DFT results

Hf4N2Rh in Cmcm was studied in r2SCAN, where its bare Drude plasma energy equals 3.58 eV, its unscreened plasma energy (minimum over polarisation directions) equals 2.17 eV, its energy of the lowest plasmon mode equals 18.22 eV, its Q_LSP (−ε′/ε″) at 633 nm equals 0.16, its opaque-surface solar absorptance α_sol equals 46 % and its fraction of daylight transmitted by a 10-nm-thick film equals 36 %.

Within r2SCAN, AlGe3La2Pd4 in P-4m2 is found to have a bare Drude plasma energy of 4.18 eV, an unscreened plasma energy (minimum over polarisation directions) of 2.83 eV, an energy of the lowest plasmon mode of 12.91 eV, a Q_LSP (−ε′/ε″) at 633 nm of 0.19, an opaque-surface solar absorptance α_sol of 41 % and a fraction of daylight transmitted by a 10-nm-thick film of 35 %.

Within r2SCAN, Pd7YZn5 in Imm2 is found to have a bare Drude plasma energy of 4.08 eV, an unscreened plasma energy (minimum over polarisation directions) of 3.99 eV, a Q_LSP (−ε′/ε″) at 633 nm of 0.29, an opaque-surface solar absorptance α_sol of 35 %, a fraction of daylight transmitted by a 10-nm-thick film of 26 % and a width of the hyperbolic region of 0.00 eV.

Within r2SCAN, Sr2Cu12Zn5 in R-3m is found to have a bare Drude plasma energy of 5.11 eV, an unscreened plasma energy (minimum over polarisation directions) of 4.85 eV, an energy of the lowest plasmon mode of 11.17 eV, a Q_LSP (−ε′/ε″) at 633 nm of 1.9, an opaque-surface solar absorptance α_sol of 21 % and a fraction of daylight transmitted by a 10-nm-thick film of 37 %.

Within r2SCAN, La2Ag3Zn4In in P-4m2 is found to have a bare Drude plasma energy of 4.34 eV, an unscreened plasma energy (minimum over polarisation directions) of 3.06 eV, an energy of the lowest plasmon mode of 11.11 eV, a Q_LSP (−ε′/ε″) at 633 nm of 0.50, an opaque-surface solar absorptance α_sol of 33 % and a fraction of daylight transmitted by a 10-nm-thick film of 34 %.

Within r2SCAN, AsPrSe in P4/nmm is found to have a bare Drude plasma energy of 4.74 eV, an unscreened plasma energy (minimum over polarisation directions) of 0.56 eV, an energy of the lowest plasmon mode of 2.34 eV, a transparency window width above the plasmon energy of 0.00 eV, a Q_LSP (−ε′/ε″) at 633 nm of 0.01 and an opaque-surface solar absorptance α_sol of 48 %.

Within r2SCAN, Bi2Pt3 in Ibam is found to have a bare Drude plasma energy of 3.88 eV, an unscreened plasma energy (minimum over polarisation directions) of 3.44 eV, an energy of the lowest plasmon mode of 13.72 eV, a Q_LSP (−ε′/ε″) at 633 nm of 0.22, an opaque-surface solar absorptance α_sol of 38 % and a fraction of daylight transmitted by a 10-nm-thick film of 25 %.

CuHfTi in I4mm was studied in r2SCAN, where its bare Drude plasma energy equals 3.35 eV, its unscreened plasma energy (minimum over polarisation directions) equals 2.73 eV, its energy of the lowest plasmon mode equals 15.13 eV, its opaque-surface solar absorptance α_sol equals 41 %, its fraction of daylight transmitted by a 10-nm-thick film equals 16 % and its width of the hyperbolic region equals 0.00 eV.

Within r2SCAN, Sc2PtSn in P4/mmm is found to have a bare Drude plasma energy of 4.69 eV, an unscreened plasma energy (minimum over polarisation directions) of 4.51 eV, an energy of the lowest plasmon mode of 13.42 eV, a Q_LSP (−ε′/ε″) at 633 nm of 0.22, an opaque-surface solar absorptance α_sol of 42 % and a fraction of daylight transmitted by a 10-nm-thick film of 28 %.

Within r2SCAN, Mg2NiSc2 in I4/mmm is found to have a bare Drude plasma energy of 4.38 eV, an unscreened plasma energy (minimum over polarisation directions) of 2.80 eV, an energy of the lowest plasmon mode of 12.46 eV, a Q_LSP (−ε′/ε″) at 633 nm of 0.37, an opaque-surface solar absorptance α_sol of 38 % and a fraction of daylight transmitted by a 10-nm-thick film of 29 %.

Within r2SCAN, BaSrAuGe3 in Fmmm is found to have a bare Drude plasma energy of 1.65 eV, an unscreened plasma energy (minimum over polarisation directions) of 1.11 eV, an energy of the lowest plasmon mode of 11.74 eV, an opaque-surface solar absorptance α_sol of 56 %, a fraction of daylight transmitted by a 10-nm-thick film of 28 % and a width of the hyperbolic region of 0.00 eV.

Al7Pt4Sc3 in C2/m was studied in r2SCAN, where its bare Drude plasma energy equals 3.71 eV, its unscreened plasma energy (minimum over polarisation directions) equals 2.46 eV, its energy of the lowest plasmon mode equals 16.81 eV, its Q_LSP (−ε′/ε″) at 633 nm equals 0.37, its opaque-surface solar absorptance α_sol equals 38 % and its fraction of daylight transmitted by a 10-nm-thick film equals 28 %.

Within r²SCAN+U+rVV10, Br9Cu2K3Pd in P-3m1 is found to have a bare Drude plasma energy of 1.81 eV, an energy of the lowest plasmon mode of 2.54 eV, a transparency window width above the plasmon energy of 0.00 eV, a Q_LSP (−ε′/ε″) at 633 nm of 0.63, an opaque-surface solar absorptance α_sol of 61 % and a fraction of daylight transmitted by a 10-nm-thick film of 78 %.

N3Ti4 in C2/m was studied in r2SCAN, where its bare Drude plasma energy equals 3.66 eV, its unscreened plasma energy (minimum over polarisation directions) equals 3.28 eV, its energy of the lowest plasmon mode equals 14.74 eV, its opaque-surface solar absorptance α_sol equals 45 %, its fraction of daylight transmitted by a 10-nm-thick film equals 25 % and its width of the hyperbolic region equals 0.00 eV.

Within r2SCAN, Bi4CuPd15 in P4/mmm is found to have a bare Drude plasma energy of 2.36 eV, an unscreened plasma energy (minimum over polarisation directions) of 1.81 eV, a Q_LSP (−ε′/ε″) at 633 nm of 0.20, an opaque-surface solar absorptance α_sol of 36 %, a fraction of daylight transmitted by a 10-nm-thick film of 15 % and a width of the hyperbolic region of 0.00 eV.

Sc2Pt2In in P4/mbm was studied in r2SCAN, where its bare Drude plasma energy equals 4.13 eV, its unscreened plasma energy (minimum over polarisation directions) equals 3.71 eV, its energy of the lowest plasmon mode equals 12.46 eV, its Q_LSP (−ε′/ε″) at 633 nm equals 0.52, its opaque-surface solar absorptance α_sol equals 37 % and its fraction of daylight transmitted by a 10-nm-thick film equals 32 %.

Within r2SCAN, B4Mo3Sc in Amm2 is found to have a bare Drude plasma energy of 3.94 eV, an unscreened plasma energy (minimum over polarisation directions) of 3.72 eV, an energy of the lowest plasmon mode of 22.61 eV, a Q_LSP (−ε′/ε″) at 633 nm of 0.03, an opaque-surface solar absorptance α_sol of 41 % and a fraction of daylight transmitted by a 10-nm-thick film of 22 %.

Within r2SCAN, Al2Cu3Zr3 in P-62m is found to have a bare Drude plasma energy of 2.47 eV, an unscreened plasma energy (minimum over polarisation directions) of 1.81 eV, an energy of the lowest plasmon mode of 15.19 eV, an opaque-surface solar absorptance α_sol of 45 %, a fraction of daylight transmitted by a 10-nm-thick film of 23 % and a width of the hyperbolic region of 0.00 eV.

Ca8Mg2Sn in Immm was studied in r2SCAN, where its bare Drude plasma energy equals 2.38 eV, its unscreened plasma energy (minimum over polarisation directions) equals 2.02 eV, its energy of the lowest plasmon mode equals 9.13 eV, its Q_LSP (−ε′/ε″) at 633 nm equals 0.69, its opaque-surface solar absorptance α_sol equals 38 % and its fraction of daylight transmitted by a 10-nm-thick film equals 47 %.

Cu3Pt2Zn3 in Pmmm was studied in r2SCAN, where its bare Drude plasma energy equals 6.64 eV, its unscreened plasma energy (minimum over polarisation directions) equals 5.50 eV, its Q_LSP (−ε′/ε″) at 633 nm equals 0.88, its opaque-surface solar absorptance α_sol equals 29 %, its fraction of daylight transmitted by a 10-nm-thick film equals 35 % and its width of the hyperbolic region equals 0.00 eV.

Within r2SCAN, AgTi8Zn3 in P4/mmm is found to have a bare Drude plasma energy of 3.07 eV, an unscreened plasma energy (minimum over polarisation directions) of 2.41 eV, an energy of the lowest plasmon mode of 15.12 eV, an opaque-surface solar absorptance α_sol of 42 %, a fraction of daylight transmitted by a 10-nm-thick film of 17 % and a width of the hyperbolic region of 0.00 eV.

Cu2YZn4 in I4/mmm was studied in r2SCAN, where its bare Drude plasma energy equals 5.40 eV, its unscreened plasma energy (minimum over polarisation directions) equals 5.07 eV, its energy of the lowest plasmon mode equals 13.57 eV, its Q_LSP (−ε′/ε″) at 633 nm equals 0.21, its opaque-surface solar absorptance α_sol equals 39 % and its fraction of daylight transmitted by a 10-nm-thick film equals 25 %.

SrLaRh2Al4 in Amm2 was studied in r2SCAN, where its bare Drude plasma energy equals 3.64 eV, its unscreened plasma energy (minimum over polarisation directions) equals 3.03 eV, its energy of the lowest plasmon mode equals 13.69 eV, its Q_LSP (−ε′/ε″) at 633 nm equals 0.23, its opaque-surface solar absorptance α_sol equals 42 % and its fraction of daylight transmitted by a 10-nm-thick film equals 37 %.

PdSn3Sr in I4mm was studied in r2SCAN, where its bare Drude plasma energy equals 4.65 eV, its unscreened plasma energy (minimum over polarisation directions) equals 3.87 eV, its energy of the lowest plasmon mode equals 12.36 eV, its opaque-surface solar absorptance α_sol equals 39 %, its fraction of daylight transmitted by a 10-nm-thick film equals 20 % and its width of the hyperbolic region equals 0.00 eV.